With r2SCAN+U, we obtain for Magnéli phase V$_{5}$O$_{9}$ a rms displacement along one axis at 298 K (V) of 0.063 Å and a rms displacement along one axis at 298 K (O) of 0.074 Å.
With r2SCAN, we obtain for Mg$_{8}$Pd$_{2}$Sn (Imm2, orthorhombic) a density of 3.95 g/cm³.
Calculations on W3FeS4 (P-1) with PBEsol+DMFT yield a largest lasting moment of a d shell in the paramagnet of 2.952 μB and a largest instantaneous moment of a d shell of 3.051 μB.
Calculations on Na$_{2}$CuCrF$_{7}$(001) (Pnma, orthorhombic) (terminated by 2 F over NaCr, from the bulk band edges) with r2SCAN+U yield a surface electron affinity of 4.46 eV.
With HSE06 + spin-orbit coupling, we obtain for electrons in CaB2C2 (I4/mcm) a Seebeck coefficient at 600 K (doping 1e+18 per cm³) of -590 μV/K, a Seebeck coefficient at 600 K (doping 1e+19 per cm³) of -392 μV/K, a Seebeck coefficient at 600 K (doping 1e+20 per cm³) of -204 μV/K and a Seebeck coefficient at 600 K (doping 1e+21 per cm³) of -73 μV/K.
Calculations on FeCoRh$_{2}$ (I-4m2, tetragonal) with r2SCAN yield a states at the Fermi level per eV per atom of its element (Fe 3d) of 0.53, a states at the Fermi level per eV per atom of its element (Co 3d) of 0.65 and a states at the Fermi level per eV per atom of its element (Rh 4d) of 0.68.
Calculations on Nb$_{3}$Pd (Cmmm, orthorhombic) with PET-OMat-S (machine-learned potential) yield an energy relative to the Pm-3n structure of -11.88 meV/atom.
With r2SCAN, we obtain for MnRh$_{14}$Ir (P4/mmm, tetragonal) a states at the Fermi level of 1.08 per eV per atom.
Calculations on trirutile MgTa$_{2}$O$_{6}$(100) with r2SCAN yield a surface energy of 1.29 J/m2.
With r2SCAN+U, we obtain for Ni$_{2}$NbBO$_{6}$ (Pnma, orthorhombic) an elastic constant (C44) of 98.3 GPa, an elastic constant (C55) of 104 GPa and an elastic constant (C66) of 73.3 GPa.
Calculations on Zr$_{2}$Fe$_{3}$Ge(10-10) (P6$_{3}$/mmc, hexagonal) (terminated by 2 Ge over 2 Fe and, on the other side, terminated by 2 Fe over Zr$_{2}$Fe) with r2SCAN yield a mean surface energy of 2.24 J/m² and a mean tensile surface stress averaged over directions of 0.8 N/m.
Calculations on Ni$_{2}$O(BO$_{3}$) (Pnma, orthorhombic) with r2SCAN+U yield an elastic constant (C44) of 44.9 GPa, an elastic constant (C55) of 107 GPa and an elastic constant (C66) of 48.1 GPa.
Calculations on VCo$_{2}$Zn (Fm-3m, cubic) with r2SCAN yield a reflectance (450 nm) of 67 %, a reflectance (550 nm) of 60 %, a reflectance (633 nm) of 57 % and a reflectance (650 nm) of 57 %.
With r2SCAN with HSE06 band edges, we obtain for a S-site vacancy in YIn$_{3}$S$_{6}$ (P2$_{1}$/m, monoclinic) (reduced coordinates (0.1, 0.25, 0.45), position 2e) (remark: further charges may be stable) a transition level above valence band (+2/0) of 1.24 eV and a transition level below conduction band (+2/0) of 0.74 eV.
Calculations on Hf$_{6}$Ru$_{5}$Ir (Immm, orthorhombic) with r2SCAN yield an absorption of a small sphere in water (400 to 700 nm) of 11 μm²/μm³ and an absorption of a small sphere in water (700 to 1350 nm) of 5.7 μm²/μm³.
With r2SCAN, we obtain for La$_{2}$Rh$_{4}$Ge$_{3}$P (P-4m2, tetragonal) a states at the Fermi level per eV per atom of its element (La 5d) of 0.61, a states at the Fermi level per eV per atom of its element (La 4f) of 0.063, a states at the Fermi level per eV per atom of its element (Rh 4d) of 0.38, a states at the Fermi level per eV per atom of its element (Ge 4s) of 0.031, a states at the Fermi level per eV per atom of its element (Ge 4p) of 0.38 and a states at the Fermi level per eV per atom of its element (P 3p) of 0.16.